Simulation summary

Compound	Space group	Case	Method	Remark	Result
Ag2In3Sn	Fmm2	-	PET-OMat-S (machine-learned potential)	-	ΔE_f -0.04 eV per atom
BeLi2NaF6	C2/c	-	HSE06	-	computed E_g (direct) 4.02 eV
HfTiPt9In	I4/mmm	at 2 GPa	PBEsol	-	atomic volume 15.4 Å^3/atom
gallium vanadate	C2/m	Mg at the Ga position (Mg_Ga)	r²SCAN with HSE06 band edges	further charges may be stable	transition level ε(+/−) measured down from the CBM 3.09 eV
WBa2O5	Pnma	Ba 3d XPS peak, reference: barium, in space group 229	r2SCAN	-	VBM-referenced binding energy (BE) 778.12 eV; shift in binding energy -2.38 eV; core-level shift in the initial-state approximation -4.26 eV; screening correction to the initial-state core-level shift 1.88 eV
BaSbO2Cl	Cmcm	Te at the Sb position (Te_Sb)	r²SCAN with HSE06 band edges	further charges may be stable	transition level ε(−/3−) measured from the VBM 3.24 eV; transition level ε(−/3−) measured down from the CBM 0.74 eV
Fe2YGe2	I4/mmm	-	PBEsol	-	density ρ 7.426 g cm⁻³; average nearest-neighbor distance ⟨d_NN⟩ 2.461 Å; mean Fe–neighbor distance (4 nearest neighbors) 2.310 Å
Sc2Ni3Ru	R-3m	-	r2SCAN	-	magnitude of e²qQ/h at the Ni site 9.28 MHz; highest nuclear quadrupole resonance frequency of nickel 4.86 MHz; electric field gradient (EFG) V_zz at ruthenium nuclei -7.51 ×10²¹ V/m²; η_Q(Ru) 0.00; magnitude of e²qQ/h at the Ru site 83.6 MHz; highest nuclear quadrupole resonance frequency of ruthenium 25.1 MHz